DFT results

alpha-quartz silica [P3<sub>2</sub>21, No. 154], C–Na complex (C<sub>O</sub>–Na<sub>i</sub>) / r2SCAN (remark: C_O–Na_i(+2) may not be converged; C_O–Na_i(+1) is lower with its parts further apart) / transition level above valence band (+2/+1) 0.50 eV
monoclinic Pb<sub>2</sub>Cu<sub>3</sub>B<sub>4</sub>O<sub>11</sub> [P2/c, No. 13] / r2SCAN / electron density of states mass 13 m_e / effective density of conduction states at 300 K 1.2e+21 per cm³ / distance to the next conduction band of its spin 0.00 eV / hole mass 16 m_e / hole density of states mass 11 m_e / effective density of valence states at 300 K 8.7e+20 per cm³
hexagonal TiCrB<sub>4</sub> [P6/mmm, No. 191] / HSE06 / energy of formation -0.6 eV/atom
wurtzite magnesium selenide, -0.75% uniaxial strain along [11-20] / r2SCAN / hole mass (harmonic mean over directions) 0.624 m_e / energy relative to the unstrained cell 0.238 meV/atom / uniaxial stress, positive in tension -0.372 GPa